Ga3Bi3Al2O12 in R3 / DFT-PBEsol / unit-cell volume (hexagonal axes, Z = 3) 743.6 Å³
ScTa3 in Pm / DFT (r2SCAN) / unit cell volume 1157 Å³ / number of formula units Z 15 / volume per atom 19.28 Å³
Hf2TaOs5Ga2 in R-3m / DFT (r2SCAN) / unit cell volume (hexagonal axes, Z = 3) 466.8 Å³
Mn2RhPt in I4/mmm / DFT (r2SCAN) / unit cell volume (8 atoms) 113.6 Å³
Fe3Co4Ge in Im-3m / DFT (r2SCAN) / volume of the conventional unit cell 185.1 Å³ / number of formula units Z 2 / volume per atom 11.57 Å³
Zn7GeO8 in Cm / rev-vdW-DF2 / unit cell volume 345.0 Å³ / number of atoms in the cell 32
CaSb2RuO6 in R3 / DFT-PBEsol / volume of the conventional unit cell (hexagonal axes, 30 atoms) 419.8 Å³ / volume per atom 13.99 Å³
ScMnNiSi2 in I-4m2 / DFT (r2SCAN) / unit cell volume 145.7 Å³ / number of formula units Z 2
MnCo7 in P-6m2 / hybrid DFT (HSE06) (remark: doubtful: it relaxed to a cell whose proportions differ from the given one's by over 8%) / conventional cell volume 101.4 Å³ / number of formula units Z 1
Li8HgCd3Cl16 in Pm / r2SCAN+rVV10 / unit cell volume 570.6 Å³ / number of formula units Z 1
strontium zincate in R-3m / MACE-MPA-0+D3(BJ) (machine-learned potential) / volume of the conventional unit cell (hexagonal axes, 12 atoms) 226.6 Å³
CaTaN2 in R-3m / DFT-PBEsol / cell volume (hexagonal axes, Z = 3) 141.5 Å³
Ba2GePoO6 in Fm-3m / hybrid DFT (HSE06) / volume of the unit cell (40 atoms) 565.6 Å³
ZrNiAl2 in R-3m / DFT (r2SCAN) / volume of the conventional unit cell (hexagonal axes) 559.4 Å³ / number of formula units Z 9
Y5Ni2Sb in I4/mcm / DFT (r2SCAN) / unit cell volume 782.1 Å³ / number of atoms in the cell 32 / volume per atom 24.44 Å³
BeSnP2 in I-42d / hybrid DFT (HSE06) / unit cell volume (Z = 4) 315.4 Å³